Calculated properties

Nb$_{2}$PdSe$_{2}$S$_{4}$ (C2/m, monoclinic) by r2SCAN+rVV10 -> cell volume V (Z = 2) 365.4 Å³, volume per atom 20.30 Å³
TaW$_{2}$ (P6$_{3}$/mmc, hexagonal) by PBEsol -> unit-cell volume (Z = 4) 204.8 Å³
CdScAsSe (R3m, rhombohedral) by mBEEF -> unit cell volume (hexagonal axes) 349.1 Å³, number of formula units Z 3
vacancy-ordered double perovskite Cs$_{2}$PbCl$_{6}$ by PBE -> volume of the unit cell 1278 Å³, number of formula units Z 4, volume per atom 35.50 Å³
Mg$_{4}$VPd$_{15}$ (P4/mmm, tetragonal) by r2SCAN -> volume of the unit cell 300.8 Å³, number of atoms in the cell 20, volume per atom 15.04 Å³
C$_{12}$H$_{8}$N$_{2}$Te$_{4}$ (P$\bar{1}$, triclinic) by rVV10 -> unit-cell volume 342.0 Å³, number of atoms in the cell 26
Au$_{4}$Ag (R$\bar{3}$m, rhombohedral) by PET-MAD-S 1.6 (machine-learned potential) -> conventional cell volume (hexagonal axes, 15 atoms) 265.9 Å³
Mg$_{6}$SSe$_{2}$Te$_{3}$ (Pm, monoclinic) by r2SCAN -> unit cell volume 348.9 Å³, number of atoms in the cell 12, volume per atom 29.08 Å³
In$_{6}$GaP$_{5}$As$_{2}$ (I4mm, tetragonal) by PBEsol -> volume of the conventional unit cell (Z = 2) 577.3 Å³, volume per atom 20.62 Å³
rock salt LaAs by PBE -> unit-cell volume (8 atoms) 237.7 Å³
CsMg$_{4}$P$_{3}$ (P4/mmm, tetragonal) by vdW-DF3-opt1 -> cell volume V (Z = 1) 196.3 Å³
Pd$_{14}$AgBi (P4/mmm, tetragonal) by r2SCAN -> volume of the unit cell (16 atoms) 249.1 Å³
In$_{2}$HfGeTe$_{6}$ (P2$_{1}$/m, monoclinic) by r2SCAN -> unit cell volume 649.6 Å³, number of atoms in the cell 20
ZrB$_{12}$ (Fm$\bar{3}$m, cubic) by PBEsol -> volume of the conventional unit cell 399.4 Å³, number of formula units Z 4
ScInAl$_{2}$N$_{4}$ (P$\bar{4}$m2, tetragonal) by SevenNet-0 (machine-learned potential) -> unit cell volume (8 atoms) 103.2 Å³
ReH$_{7}$C$_{2}$O$_{5}$ (P$\bar{1}$, triclinic) by r2SCAN+rVV10 -> volume of the unit cell 266.7 Å³, number of atoms in the cell 30